compound  symmetry  theory  result
beta-PbO  Pbcm  r²SCAN+rVV10  unit-cell volume (Z = 4) 153.8 Å³; volume per atom 19.22 Å³
ordered AlSb0.75As0.25  P-43m, cubic  PET-OMat-S+D3(BJ) (machine-learned potential)  conventional cell volume 219.6 Å³; number of atoms in the cell 8
MgY2ScN  P4/mmm, tetragonal  DFT-LDA  volume of the unit cell 101.4 Å³; number of atoms in the cell 5; volume per atom 20.28 Å³
L21 Ni2MnSn  -  rVV10  unit cell volume 225.0 Å³; number of formula units Z 4
RaBaHf2O6  P4/mmm, tetragonal  HSE  conventional cell volume 147.6 Å³; number of atoms in the cell 10
Ta2InC  P63/mmc, hexagonal  LAK  unit-cell volume (8 atoms) 128.2 Å³; volume per atom 16.02 Å³
Zr6FeIn2  P-62m, hexagonal  SevenNet-l3i5 (machine-learned potential)  cell volume V 194.9 Å³; number of formula units Z 1
Bi3AsSe3Te3  R3m  DFT-LDA  cell volume (hexagonal axes) 856.1 Å³; number of atoms in the cell 30
Ag3F2  C2/m, monoclinic  HSE  volume of the conventional unit cell 345.2 Å³; number of atoms in the cell 20
MgCd3S2Te2  Pm  HISS+SOC  volume of the unit cell 232.7 Å³; number of atoms in the cell 8; volume per atom 29.09 Å³
Ba2FeTaO6  P4/mmm, tetragonal  GGA-PBE  unit cell volume (Z = 1) 139.0 Å³
CaTi2Ir3  P4/mmm, tetragonal  r²SCAN  cell volume (6 atoms) 99.24 Å³
Li2Ni3SiO6  C2/m, monoclinic  r²SCAN  volume of the unit cell (24 atoms) 202.8 Å³
ordered In0.75Al0.25P0.25Sb0.75  R3m, rhombohedral  GGA-PBEsol  volume of the conventional unit cell (hexagonal axes) 586.8 Å³; number of atoms in the cell 24; volume per atom 24.45 Å³
Y2AlRh2F15  R-3c, rhombohedral  r²SCAN  volume of the unit cell (hexagonal axes, 120 atoms) 1620 Å³
Cu2BI5  C2  r²SCAN+rVV10  unit cell volume 482.6 Å³; number of formula units Z 2
BiO2  C2/c  GGA-PBEsol  volume of the conventional unit cell (24 atoms) 339.0 Å³; volume per atom 14.13 Å³
LaNiO3  R-3c, rhombohedral  MACE-MPA-0 (machine-learned potential)  conventional cell volume (hexagonal axes, 30 atoms) 356.3 Å³
InAs  P42/mnm, tetragonal  r²SCAN  unit cell volume 240.4 Å³; number of formula units Z 4
LaTiO2Te  P4/mmm  SevenNet-0 (machine-learned potential)  cell volume V (5 atoms) 93.39 Å³
PrYMg4  P4/nmm, tetragonal  r²SCAN  unit cell volume (Z = 2) 316.3 Å³; volume per atom 26.36 Å³
Hf2Si2PCl  P4mm, tetragonal  GGA-PBE  cell volume V (6 atoms) 103.3 Å³
stannite Cu2ZnGeSe4  I-42m  HSE  volume of the unit cell 353.8 Å³; number of formula units Z 2
Sc2Rh4GeSi  Amm2, orthorhombic  r²SCAN  cell volume V 243.2 Å³; number of formula units Z 2; volume per atom 15.20 Å³